With DFT-r2SCAN, we obtain for Ba2RhPdSn4 (Amm2) an elastic constant C11 of 89.2 GPa, an elastic constant C12 of 60.8 GPa, an elastic constant C13 of 33.4 GPa, an elastic constant C22 of 105 GPa, an elastic constant C23 of 35.9 GPa and an elastic constant C33 of 69.7 GPa.

Calculations on DySe (Fm-3m) with DFT-r2SCAN yield an elastic constant C11 of 222 GPa, an elastic constant C12 of 23.3 GPa and an elastic constant C44 of 14.9 GPa.

Calculations on In2SrS4 (Fddd) with r2SCAN+rVV10 yield an elastic constant C44 of 17.5 GPa, an elastic constant C55 of 21.6 GPa and an elastic constant C66 of 16.8 GPa.

Calculations on Zn2Rh4TiZr (P4/mmm) with DFT-r2SCAN yield an elastic constant C11 of 316 GPa, an elastic constant C12 of 125 GPa, an elastic constant C13 of 162 GPa, an elastic constant C33 of 279 GPa, an elastic constant C44 of 97.9 GPa and an elastic constant C66 of 72.2 GPa.

With DFT-r2SCAN, we obtain for Y2ScRh (Imm2) an elastic constant C11 of 131 GPa, an elastic constant C12 of 30.0 GPa, an elastic constant C13 of 53.7 GPa, an elastic constant C22 of 97.7 GPa, an elastic constant C23 of 35.6 GPa and an elastic constant C33 of 97.2 GPa.

Calculations on C8H24Cu5N34 (P-1) with r2SCAN+rVV10 yield an elastic constant C24 of -2.2 GPa, an elastic constant C25 of 1.9 GPa, an elastic constant C26 of 1.3 GPa, an elastic constant C34 of 1.7 GPa, an elastic constant C35 of -4.4 GPa and an elastic constant C36 of 0.3 GPa.

With r2SCAN+rVV10, we obtain for MgGa2Te2Se2 (C2) an elastic constant C44 of 29.7 GPa, an elastic constant C55 of 15.0 GPa, an elastic constant C66 of 27.7 GPa, an elastic constant C15 of -1.9 GPa, an elastic constant C25 of -0.5 GPa and an elastic constant C35 of 1.5 GPa.

Calculations on Pd4Au3 (Immm) with DFT-r2SCAN yield an elastic constant C44 of 70.7 GPa, an elastic constant C55 of 16.9 GPa and an elastic constant C66 of 72.4 GPa.

With DFT-r2SCAN, we obtain for Al4V2Zr (I4/mmm) an elastic constant C11 of 234 GPa, an elastic constant C12 of 97.5 GPa, an elastic constant C13 of 45.9 GPa, an elastic constant C33 of 250 GPa, an elastic constant C44 of 98.8 GPa and an elastic constant C66 of 132 GPa.

Calculations on RhFe2 (I4/mmm) with DFT-r2SCAN yield an elastic constant C11 of 292 GPa, an elastic constant C12 of 157 GPa, an elastic constant C13 of 159 GPa, an elastic constant C33 of 278 GPa, an elastic constant C44 of 119 GPa and an elastic constant C66 of 112 GPa.

Calculations on γ-brass Zn8Cu5 with DFT-r2SCAN yield an elastic constant C11 of 229 GPa, an elastic constant C12 of 74.0 GPa and an elastic constant C44 of 62.9 GPa.

With r2SCAN+rVV10, we obtain for Y6CoBr10 (P-1) an elastic constant C11 of 54.1 GPa, an elastic constant C12 of 10.7 GPa, an elastic constant C13 of 9.5 GPa, an elastic constant C22 of 53.6 GPa, an elastic constant C23 of 12.9 GPa and an elastic constant C33 of 46.5 GPa.

Calculations on AgCrSe2 (R3m) with DFT-r2SCAN (remark: elastically unstable) yield an elastic constant C11 of 123 GPa, an elastic constant C12 of 45.9 GPa, an elastic constant C13 of 54.1 GPa, an elastic constant C33 of 117 GPa, an elastic constant C44 of -16.9 GPa and an elastic constant C14 of -1.3 GPa.

Calculations on Au6ZrY (Pmm2) with DFT-r2SCAN yield an elastic constant C44 of 52.5 GPa, an elastic constant C55 of 27.8 GPa and an elastic constant C66 of 34.8 GPa.

With DFT-r2SCAN, we obtain for AgPd6Fe (P4/mmm) an elastic constant C11 of 207 GPa, an elastic constant C12 of 157 GPa, an elastic constant C13 of 148 GPa, an elastic constant C33 of 214 GPa, an elastic constant C44 of 77.4 GPa and an elastic constant C66 of 81.8 GPa.

Calculations on HfScS3 (P2_1/m) with DFT-r2SCAN yield an elastic constant C46 of 13.2 GPa.

With r2SCAN+rVV10, we obtain for C17H18O3 (P-1) an elastic constant C45 of 0.2 GPa, an elastic constant C46 of 1.5 GPa and an elastic constant C56 of 0.4 GPa.

With r2SCAN+U, we obtain for Cr2Ga2Bi2O9 (Pbam) an elastic constant C11 of 142 GPa, an elastic constant C12 of 82.9 GPa, an elastic constant C13 of 67.1 GPa, an elastic constant C22 of 169 GPa, an elastic constant C23 of 70.8 GPa and an elastic constant C33 of 208 GPa.

With DFT-r2SCAN, we obtain for LiZn2GaSe4 (I-42m) an elastic constant C11 of 72.9 GPa, an elastic constant C12 of 39.3 GPa, an elastic constant C13 of 43.2 GPa, an elastic constant C33 of 74.1 GPa, an elastic constant C44 of 35.2 GPa and an elastic constant C66 of 32.2 GPa.

With DFT-r2SCAN, we obtain for SnB2O3F2 (P31m) an elastic constant C11 of 244 GPa, an elastic constant C12 of 64.2 GPa, an elastic constant C13 of 17.6 GPa, an elastic constant C33 of 53.9 GPa, an elastic constant C44 of 31.8 GPa and an elastic constant C15 of 6.2 GPa.

Calculations on Pb2Se5 (P1) with r2SCAN+rVV10 yield an elastic constant C44 of 14.3 GPa, an elastic constant C55 of 12.3 GPa, an elastic constant C66 of 14.2 GPa, an elastic constant C14 of 3.4 GPa, an elastic constant C15 of -3.1 GPa and an elastic constant C16 of 0.1 GPa.

With DFT-r2SCAN, we obtain for Ti3ON3 (I-43m) an elastic constant C11 of 322 GPa, an elastic constant C12 of 102 GPa and an elastic constant C44 of 138 GPa.

Calculations on B20 ReSi with DFT-r2SCAN yield an elastic constant C11 of 330 GPa, an elastic constant C12 of 234 GPa and an elastic constant C44 of 161 GPa.

With r2SCAN and HSE06, we obtain for RuLaCa2O6 (Pc) an elastic constant C11 of 221 GPa, an elastic constant C12 of 124 GPa, an elastic constant C13 of 90.4 GPa, an elastic constant C22 of 225 GPa, an elastic constant C23 of 84.4 GPa and an elastic constant C33 of 231 GPa.

With r2SCAN+U, we obtain for CoV2O10P2 (P2_1/c) an elastic constant C46 of 3.3 GPa.

Calculations on AlGa4Ag3La2 (P-4m2) with DFT-r2SCAN yield an elastic constant C11 of 137 GPa, an elastic constant C12 of 39.2 GPa, an elastic constant C13 of 69.2 GPa, an elastic constant C33 of 118 GPa, an elastic constant C44 of 44.7 GPa and an elastic constant C66 of 33.2 GPa.

With DFT-r2SCAN, we obtain for GaIn5 (Cmmm) (remark: elastically unstable) an elastic constant C44 of 19.4 GPa, an elastic constant C55 of 0.5 GPa and an elastic constant C66 of -0.8 GPa.

With r2SCAN+rVV10, we obtain for P2Te4O13 (P2_1/c) an elastic constant C11 of 90.3 GPa, an elastic constant C12 of 27.3 GPa, an elastic constant C13 of 30.0 GPa, an elastic constant C22 of 96.6 GPa, an elastic constant C23 of 34.5 GPa and an elastic constant C33 of 85.9 GPa.

With DFT-r2SCAN, we obtain for NiTb3Ge2 (Pnma) an elastic constant C11 of 151 GPa, an elastic constant C12 of 55.7 GPa, an elastic constant C13 of 52.0 GPa, an elastic constant C22 of 144 GPa, an elastic constant C23 of 63.8 GPa and an elastic constant C33 of 104 GPa.

Calculations on NiGe (C2/m) with DFT-r2SCAN yield an elastic constant C11 of 215 GPa, an elastic constant C12 of 103 GPa, an elastic constant C13 of 97.2 GPa, an elastic constant C22 of 278 GPa, an elastic constant C23 of 117 GPa and an elastic constant C33 of 265 GPa.

With DFT-r2SCAN, we obtain for SrCaPt (Pnma) an elastic constant C44 of 24.6 GPa, an elastic constant C55 of 17.5 GPa and an elastic constant C66 of 25.0 GPa.

With r2SCAN+rVV10, we obtain for thiogallate-type Al2CdSe4 an elastic constant C11 of 59.3 GPa, an elastic constant C12 of 26.8 GPa, an elastic constant C13 of 35.1 GPa, an elastic constant C33 of 56.9 GPa, an elastic constant C44 of 32.5 GPa and an elastic constant C66 of 27.2 GPa.